DFT results

Within r2SCAN meta-GGA, Be₂ZnS₃ (space group Cmc2₁) (temperature: 300) is found to have a LTC in the direction of easiest heat flow at room temperature from the phonon Boltzmann equation at the r2SCAN level of 26.89 W m⁻¹ K⁻¹, a directionally averaged lattice thermal conductivity κl at room temperature for a monoisotopic composition (Peierls–Boltzmann equation, r2SCAN) of 24.70 W m⁻¹ K⁻¹, a four-phonon scattering fraction for heat-carrying modes at room temperature from the Boltzmann transport equation with r2SCAN of 4.7 %, a mean free path above which phonons carry half of the heat at room temperature (Boltzmann transport, r²SCAN) of 444.8 nm, a κph,a (300 K, r2SCAN BTE) of 21.68 W m⁻¹ K⁻¹ and a phonon thermal conductivity along b at room temperature from r²SCAN Boltzmann transport calculations of 23.15 W m⁻¹ K⁻¹.